{"compound": "CuHS", "space_group": "P21/m", "method": "r2SCAN meta-GGA", "net magnetic moment [μB per formula unit]": 0.00}